1. stannite CZGSe (I-42m), aluminum substitutional on zinc (Al_Zn), in the growth that favours it most: r²SCAN with HSE06 band edges formation energy with the Fermi level at midgap 0.42 eV
2. trigonal SrZn₂As₂ (P-3m1), oxygen substitutional on arsenic (O_As), in the growth that favours it most: r²SCAN with HSE06 band edges formation energy with the Fermi level at midgap 1.65 eV